According to r2SCAN with spin–orbit coupling, valence-band holes in KNaMoO2F4 in P4/nmm, no. 129 (remark: The holes are so heavy that they may hop rather than move in bands, which the calculation assumes) has a thermoelectric power at 900 K and a carrier density of 1e+18 cm⁻³ of 814 μV/K, a thermoelectric power at 900 K and a carrier density of 1e+19 cm⁻³ of 616 μV/K, a thermoelectric power at 900 K and a carrier density of 1e+20 cm⁻³ of 417 μV/K and a thermoelectric power at 900 K and a carrier density of 1e+21 cm⁻³ of 214 μV/K.

At the HSE06 hybrid DFT level, NASICON-type RbSn2(PO4)3 shows a calculated E_g^dir of 5.70 eV, a calculated band gap with SOC of 5.71 eV and a calculated direct band gap with SOC of 5.71 eV.

According to strained cells' stresses (r2SCAN), KBaBi in Pnma, no. 62 (temperature: 600, bands: hse06, carriers: electrons, doping: 19) has a longitudinal elastic stiffness given to AMSET of 35 GPa.

At the r2SCAN meta-GGA level, MgSc3Zr2N6 in C2/m, no. 12 shows an electric field gradient V_zz at Mg of 0.10 ×10²¹ V/m², an EFG asymmetry parameter η at the Mg site of 0.32, an abs(C_Q) for Mg of 0.487 MHz, a position of the highest-frequency peak in the magnesium NQR spectrum of 0.143 MHz, an electric field gradient V_zz at Zr of -1.15 ×10²¹ V/m² and an EFG asymmetry parameter η at the Zr site of 0.19.

According to r2SCAN+rVV10, C16H12O2S9 in P-1, no. 2 has a mean atoms-in-molecules (AIM) charge on C of -0.03 e, a mean atoms-in-molecules (AIM) charge on H of 0.09 e, a mean atoms-in-molecules (AIM) charge on O of -1.19 e and a mean atoms-in-molecules (AIM) charge on S of 0.21 e.

According to r2SCAN+rVV10 shifted to the HSE06 gap, N3S3F3 in R-3, no. 148 has a refractive index n (λ → ∞) of 1.79, a high-frequency relative permittivity of 3.20, a refractive index at 589 nm of 1.82, a Δn (long-wavelength limit) of 0.124, an optical anisotropy Δn (589 nm) of 0.135 and an Abbe number V_d of 34.

At the r2SCAN meta-GGA level, Li2InGaSe4 in I-4, no. 82 (under 6 GPa) (remark: without LO-TO splitting) shows a highest Γ-point phonon frequency of 463 cm^-1.

At the r2SCAN+rVV10 shifted to the HSE06 gap level, Cs2OsCl6 in I4/mmm, no. 139 shows a calculated absorption onset relative to the band gap of 0.08 eV, an energy at which direct absorption first reaches 10 per micrometre of 1.79 eV, a 589 nm absorption coefficient due to k-conserving transitions of 0.043 per μm and a theoretical maximum power conversion efficiency of a 0.5 μm thick solar cell from direct absorption of 14.4 %.

At the GGA-PBEsol level, Ca2SnTe3 in Immm shows an electron band mass of 0.12 m₀.

At the r2SCAN+U+rVV10 level, NaCu2HfCl8 in P-1 shows a net magnetic moment μ of 0.00 μB/atom.

According to r2SCAN shifted to the HSE06 gap, Sm(IO3)3 in P21/c, no. 14 has a refractive index at 589 nm for light polarized along b of 1.95, a n(589 nm) at 39° from c of 2.00 and a 589 nm refractive index along an indicatrix axis inclined at 49° to a of 2.05.

At the r2SCAN meta-GGA level, Ca4PdAgAu2 in R-3m shows a reflectivity (450 nm) of 51 %, a reflectivity (550 nm) of 63 %, a reflectivity (633 nm) of 65 % and a reflectivity (650 nm) of 65 %.

At the HSE06 hybrid DFT level, the point defect Sn_{In} in In3AlP4 in P-43m, no. 215 shows a transition level ε(+/0) measured from the VBM of 1.99 eV and a transition level ε(+/0) measured down from the CBM of 0.02 eV.

According to r2SCAN with HSE06 band edges, the point defect Ni_{Ti} in Pb2ZrTiO6 in R3m, no. 160 (growth conditions most conducive to defect formation) has a formation energy in the -4 charge state with the Fermi level at the valence band maximum of 11.01 eV.

At the PET-OMAD-S (machine-learned potential) level, Na2TlCl5 in I4mm, no. 107 (remark: without LO-TO splitting) shows a highest Γ-point phonon frequency of 284 cm^-1.

According to r2SCAN meta-GGA, Y2Mg2Cu in Ibam, no. 72 has a DOS at E_F of 0.69 per eV per atom.

According to r2SCAN meta-GGA, SrZnOTe in P63mc, no. 186 has a mean force-constant self-term for Sr of 89 N/m, a mean force-constant self-term for Zn of 126 N/m, a mean force-constant self-term for O of 132 N/m and a mean force-constant self-term for Te of 102 N/m.

At the HSE06 hybrid DFT level, Sr2LuSbO6 in R-3, no. 148 shows a calculated VBM–CBM gap of 5.54 eV.

At the r2SCAN+U level, Co2P2O7 in P-1 shows a T_N of 8.0 K, a mean-field estimate of the ordering temperature of 11 K, a Curie-Weiss temperature θ_CW of -10 K, a spin wave (SW) bandwidth W_SW of 2.0 meV, a maximum magnon propagation speed of 1.1 km/s and a slowest magnon speed of 0.45 km/s.

According to r2SCAN+rVV10, a ThGe (100) (Fm-3m)/PbS (100) (Fm-3m) junction has a smallest cross-interface atomic separation of 2.80 Å.

According to r2SCAN meta-GGA, Sr2CuO2Se in P4/mmm, no. 123 has a V/N of 17.7 Å3/atom.

According to GGA-PBEsol, the point defect P_{O} (site 6 of 6) in Ca2LaNbO6 in Pc, no. 7 (1/24 substitution) (remark: doubtful) has a calculated maximum gap around the Fermi energy of 1.468 eV.

According to r2SCAN+rVV10, TiNb2Te4Se2 in R3m, no. 160 has a mean atoms-in-molecules (AIM) charge on Ti of 1.67 e, a mean atoms-in-molecules (AIM) charge on Nb of 1.19 e, a mean atoms-in-molecules (AIM) charge on Te of -0.58 e and a mean atoms-in-molecules (AIM) charge on Se of -0.87 e.

According to r2SCAN meta-GGA, NdAuSb in P63/mmc, no. 194 (remark: 4f levels left out) has a calculated band gap with SOC of 0.00 eV.

Measurements on SnS (orthorhombic, Pnma) find a smallest direct gap of 1.3 eV. According to r2SCAN meta-GGA, SnS in P63mc, no. 186 has a calculated direct band gap of 1.201 eV.

At the r2SCAN+rVV10 with HSE06 band edges level, the point defect Er_{Zn} in CsErZnSe3 in Cmcm, no. 63 (growth conditions most conducive to defect formation) (remark: further charges may be stable) shows a defect formation energy at mid-gap of 1.49 eV.

According to r2SCAN+U, Ba3CoRu2O9 in P-3m1, no. 164 (at 300 kelvin) has a percentage ratio of third-order to harmonic forces under classical thermal sampling of 17, a four-phonon percentage of the total scattering rate of heat-carrying phonons of 4 and a tunnelling contribution as a percentage of thermal conductivity of 7.

According to r2SCAN meta-GGA, La3Hg13 in Amm2, no. 38 has a net magnetic moment μ of 0.00 μB/atom.

At the HSE06 hybrid DFT level, Hg2NbCl5 in I4mm shows a largest absolute integrated magnetization in any Nb atomic sphere of 0.33 μ_B.

At the r2SCAN+rVV10 level, a Zr (0001) (P63/mmc)/Gd2BiO2 (001) (I4/mmm) junction shows an ideal work of separation of 3.07 J m⁻², a smallest cross-interface atomic separation of 2.87 Å and a work function of Zr minus that of Gd2BiO2 of -0.316 eV.

According to PET-OMat-S (machine-learned potential), AgGa2PSe2 in I-4m2 has a lowest zone-centre optic mode frequency (negative when imaginary) of 40.11 cm^-1.

According to r2SCAN meta-GGA, CdSbP in P4122 has a calculated VBM–CBM gap of 0.49 eV.